Calculated properties

Within r²SCAN, BaPb3-type Al3Y is found to have a conventional cell volume (hexagonal axes, Z = 9) of 699.5 Å³.
SnGaSrH in No. 156 was studied in CHGNet 0.3.0 (machine-learned potential), where its volume of the unit cell (4 atoms) equals 90.23 Å³ and its volume per atom equals 22.56 Å³.
Ag was studied in r2SCAN+rVV10, where its conventional cell volume (4 atoms) equals 67.76 Å³ and its volume per atom equals 16.94 Å³.
Within r2SCAN+rVV10, SmLaK2S4 in No. 10 is found to have a conventional cell volume (Z = 1) of 221.2 Å³.
GaInPSb in No. 11 was studied in GGA-PBEsol, where its unit cell volume equals 180.6 Å³, its number of formula units Z equals 2 and its volume per atom equals 22.58 Å³.
Within r2SCAN+rVV10, MoWTeSe2S in No. 156 is found to have a unit cell volume of 253.4 Å³ and a number of formula units Z of 2.
Zr2HfN in No. 5 was studied in GGA-PBEsol, where its cell volume equals 279.9 Å³ and its number of atoms in the cell equals 16.
MoHfSi in No. 62 was studied in AM05, where its unit cell volume equals 193.9 Å³ and its number of atoms in the cell equals 12.
Mo2WSi6 in C222 was studied in PET-MAD-S 1.6 (machine-learned potential), where its unit-cell volume equals 238.7 Å³, its number of formula units Z equals 2 and its volume per atom equals 13.26 Å³.
YSb3Se6 in No. 11 was studied in r2SCAN+rVV10, where its volume of the unit cell (20 atoms) equals 538.2 Å³.
Within PET-MAD-S 1.6 (machine-learned potential), In4NP3 in Pmm2 is found to have a unit cell volume of 182.0 Å³, a number of formula units Z of 1 and a volume per atom of 22.75 Å³.
CuAu-I ordered GaInAs2 was studied in r²SCAN, where its unit-cell volume equals 102.1 Å³ and its number of formula units Z equals 1.
Sr16CuZr7O32 in P2/m was studied in r2SCAN0, where its unit cell volume (Z = 1) equals 835.0 Å³.
Within r2SCAN+rVV10, InYTl2I6 in No. 146 is found to have a conventional cell volume (hexagonal axes, 30 atoms) of 1332 Å³.
CsNa2Bi in Pmmn was studied in PET-MAD-S 1.6 (machine-learned potential), where its volume of the conventional unit cell equals 323.2 Å³, its number of atoms in the cell equals 8 and its volume per atom equals 40.40 Å³.
Within r²SCAN, BaSiV2O8 in No. 164 is found to have a unit cell volume (12 atoms) of 171.6 Å³.